| formula | space group | system | functional | remark | result |
|---|---|---|---|---|---|
| wurtzite GaN | - | substitutional Ca on the Ga site adjacent to substitutional Mn on the Ga site | HSE06 | shallow levels aren't counted | highest stable charge state 1 e; lowest stable q -2 e |
| rutile SnO2 | - | substitutional Sb on the Sn site adjacent to a vacant O site | HSE06 | shallow levels aren't counted | highest stable charge state 3 e; lowest stable q 1 e |
| HfZrO4 | Pc | Sr on Hf's site next to interstitial H, an ordered alloy | HSE06 | the host may rearrange around Sr_Hf–H_i(+2); shallow levels aren't counted | highest stable charge state 2 e |
| zinc-blende GaP | F-43m | Te on P's site next to a vacancy of Ga | HSE06 | shallow levels aren't counted | highest stable charge state 1 e; lowest stable q -2 e |